{"formula": "NaLiCdSnS₃Se", "sg": "#1", "xc": "r2SCAN meta-GGA", "volume of the conventional unit cell [Å³]": 204.4, "number of atoms in the cell": 8}